r²SCAN predicts that Ba4PuN5 (space group I4) has a DOS effective mass md* of the conduction band of 14 m_0, a NC (300 K) of 1.3e+21 cm^-3, a splitting between the lowest CB and the next like-spin CB of 0.12 eV, an effective mass of a hole (m*h) of 1.1 m_0, a hole density-of-states effective mass of 3.3 m_0 and an effective density of states for holes at T = 300 K of 1.5e+20 cm^-3.
r2SCAN+U gives ZnMnP2O7 (space group P-1) a DOS effective mass md* of the conduction band of 0.48 m_0, a NC (300 K) of 8.5e+18 cm^-3, a splitting between the lowest CB and the next like-spin CB of 1.22 eV, an effective mass of a hole (m*h) of 29 m_0, a hole density-of-states effective mass of 18 m_0 and an effective density of states for holes at T = 300 K of 2e+21 cm^-3.
r2SCAN+U predicts that Cu3Co3Te2O12 (space group I2_13) has a DOS effective mass md* of the conduction band of 8.6 m_0, a NC (300 K) of 6.3e+20 cm^-3, a splitting between the lowest CB and the next like-spin CB of 0.00 eV, an exchange splitting between the conduction band minima of the two spin channels of 0.61 eV, an effective mass of a hole (m*h) of 8.4 m_0 and a hole density-of-states effective mass of 7.6 m_0.
r2SCAN+rVV10 predicts that ordered Hg0.5Cd0.5Te (space group I-42d) has a DOS effective mass md* of the conduction band of 0.035 m_0, a NC (300 K) of 1.7e+17 cm^-3, an energy offset of the second conduction band from the first of 1.93 eV, an effective mass of a hole (m*h) of 0.53 m_0, a hole density-of-states effective mass of 1.5 m_0 and an effective density of states for holes at T = 300 K of 4.4e+19 cm^-3.
r2SCAN+rVV10 gives Cs2NaSbCl6 double perovskite (space group Fm-3m) a DOS effective mass md* of the conduction band of 1.6 m_0, a NC (300 K) of 5.2e+19 cm^-3, an energy offset of the second conduction band from the first of 0.71 eV, an effective mass of a hole (m*h) of 2.5 m_0, a hole density-of-states effective mass of 8.4 m_0 and an effective density of states for holes at T = 300 K of 6.1e+20 cm^-3.
r2SCAN+rVV10 gives Rb2HfBr4Cl2 (space group C2/m) a DOS effective mass md* of the conduction band of 3.8 m_0, a NC (300 K) of 1.9e+20 cm^-3, an energy offset of the second conduction band from the first of 0.11 eV, an effective mass of a hole (m*h) of 1.3 m_0, a hole density-of-states effective mass of 2.7 m_0 and an effective density of states for holes at T = 300 K of 1.1e+20 cm^-3.
r2SCAN+U gives Cr4Zr3NbF24 (space group Pm) a DOS effective mass md* of the conduction band of 12 m_0, a NC (300 K) of 1.1e+21 cm^-3, a splitting between the lowest CB and the next like-spin CB of 0.12 eV, a hole density-of-states effective mass of 13 m_0, an effective density of states for holes at T = 300 K of 1.2e+21 cm^-3 and a VB1–VB2 splitting in the spin channel of the VBM of 0.16 eV.
r²SCAN predicts that Gd2NF3 (space group C2/m) has a DOS effective mass md* of the conduction band of 7.1 m_0, a NC (300 K) of 4.7e+20 cm^-3, a splitting between the lowest CB and the next like-spin CB of 0.00 eV, an effective mass of a hole (m*h) of 2.5 m_0, a hole density-of-states effective mass of 6.7 m_0 and an effective density of states for holes at T = 300 K of 4.4e+20 cm^-3.